Simulation summary

CuSn2As3 (Cc), (11-1) surface | r2SCAN+rVV10 | E_surf: 0.73 J/m^2
SmAlGe2O7(10-1) surface (#14) | DFT-r2SCAN | E_surf: 1.20 J/m^2
Li5Au5Sb(01-13) surface (#156) | r2SCAN+rVV10 | E_surf: 0.87 J/m^2
TiIn2 (I41/amd), (001) surface | DFT-r2SCAN | E_surf: 0.91 J/m^2
Mg2ZnN2(100) surface (#139), 6.3 Å slab | DFT (LDA) (remark: doubtful: it includes the strain energy of another functional's geometry) | E_surf: 1.69 J/m^2
LiCr2Re2F15(100) surface (#15) | r2SCAN+U | E_surf: 0.55 J/m^2
Tl2Ti2O7(111) surface (#227) | DFT-r2SCAN (remark: perhaps lowered by a distortion) | E_surf: 0.82 J/m^2
LaRhSi2(100) surface (#11), 8.8 Å slab | r2SCAN+SOC (remark: doubtful: it includes the strain energy of another functional's geometry) | E_surf: 1.30 J/m^2
RhAl8 (I4/mmm), (100) surface, 8.4 Å film | SevenNet-l3i5 (machine-learned potential) | E_surf: 0.73 J/m^2
HfTi3N4 (Cmmm), (110) surface, ending in half a plane of HfTi over 2 N | DFT-r2SCAN | E_surf: 3.02 J/m^2
stetindite (cerium(IV) silicate), (100) slab, 10.5 Å slab | DFT-PBEsol | E_surf: 0.69 J/m^2
InSbS4(001) surface (#10), outermost layer 2 S, subsurface InSb | r2SCAN+rVV10 | E_surf: 0.15 J/m^2